- monoclinic In₂GaAlSe₆ in Cm, #8: r²SCAN unit-cell volume (20 atoms) 492.8 Å³
- r-BS: rev-vdW-DF2 unit-cell volume (hexagonal axes, Z = 6) 163.9 Å³